Simulation summary

[the RPA on a reaction (on r2SCAN's orbitals, with some energies from r2SCAN+rVV10)] ZrSe5 in Cmcm (remark: from its rivals): mean voltage with Li down to 0.05 V by the RPA = 1.71 V